DFT results

formula & space group & system & theory & remark & result \\
\hline
Hf$_2$NiAu & P4mm, #99 & in the unit cell of Ti$_2$NiAu & r2SCAN-L & - & density of states within about 0.2 eV of the Fermi level 0.505 states/eV per atom; mean Fermi velocity 4.506 10⁵ m/s \\
Ti$_2$AsN & R3m, #160 & - & r2SCAN & - & quadrupole coupling size (N) 0.258 MHz; highest NQR line (N) 0.193 MHz \\
a-AsSe (atomic ratio As:Se = 31:69) & - & - & r2SCAN with HSE06's shift & a learned potential made the glass; this method failed a lab check: Tauc gap, between like materials & calculated Tauc gap 1.555 eV \\
NaZnSiO3(OH) & P212121 & - & r2SCAN & - & rms displacement along one axis at 0 K (Na) 0.071 Å; rms displacement along one axis at 0 K (Zn) 0.043 Å; rms displacement along one axis at 0 K (H) 0.120 Å; rms displacement along one axis at 0 K (Si) 0.044 Å; rms displacement along one axis at 0 K (O) 0.061 Å \\
CaRuCl$_6$ & C2/m, #12 & - & r2SCAN+rVV10 & - & electron effective mass 16.00 electron masses \\
Y3AgZn2 & P4/mmm & - & vdW-DF2 & doubtful: it includes the strain energy of another functional's geometry & formation energy -0.38 eV per atom \\
InCl & Cmcm & electrons & r2SCAN + SOC & - & Seebeck coefficient at 300 K (doping 1e+18 per cm³) -463 μV/K; Seebeck coefficient at 300 K (doping 1e+19 per cm³) -272 μV/K; Seebeck coefficient at 300 K (doping 1e+20 per cm³) -112 μV/K; Seebeck coefficient at 300 K (doping 1e+21 per cm³) -30 μV/K \\
AgCuO2 & P21/c & - & PBEsol+DMFT & - & largest lasting moment of a d shell in the paramagnet 0.089 μB; largest instantaneous moment of a d shell 0.801 μB; mass enhancement of the quasiparticles 1.111 \\
TaRhSn & F$\bar{4}$3m, #216 & +1.5% (001) biaxial strain & PBEsol+DMFT & - & largest lasting moment of a d shell in the paramagnet 0.024 μB; largest instantaneous moment of a d shell 1.213 μB \\
Cs3BS3 & P21/c & - & r2SCAN+rVV10 & - & field gradient Vzz (B) 2.29 ×10²¹ V/m²; field gradient's asymmetry (B) 0.06; quadrupole coupling size (B) 2.25 MHz; highest NQR line (B) 1.13 MHz \\
CaPb4Se5 & I4/mmm & - & r2SCAN shifted to the HSE06 gap + SOC & - & calculated onset above band gap 0.00 eV; onset of direct absorption at 10 per μm 1.25 eV; direct absorption at 589 nm 34 per μm; efficiency of an ideal solar cell 0.5 μm thick by direct absorption 15.4 % \\
Hf$_4$MnCu & P4/mmm, #123 & - & r2SCAN & - & site moments (Mn) 3.74 μB \\